Simulation summary

Ca2Si(001) [Pnma]/Bi2OS2(001) [P4/nmm]; r²SCAN+rVV10; work of interfacial separation 1.08 J/m²; d_min (film–substrate) 2.22 Å